Computed values

BSe (boron monoselenide) (space group P63/mmc) | vdW-DF3-opt2 (remark: doubtful: it includes the strain energy of another functional's geometry) | relative energy vs. the R-3m polymorph: 1159 meV atom⁻¹